First-principles data

Nb3V8Au [No. 156] by r²SCAN => total spin magnetic moment with spin-orbit coupling 1.00 μB per formula unit
AgPu4O12 [No. 2] by r2SCAN+U => total spin magnetic moment with spin-orbit coupling 10.50 μB per formula unit
Sc8GaSn2 [No. 12] by r²SCAN => total spin magnetic moment with spin-orbit coupling 1.86 μB per formula unit
Sc5Au2 [No. 72] by r²SCAN => total spin magnetic moment with spin-orbit coupling 1.04 μB per formula unit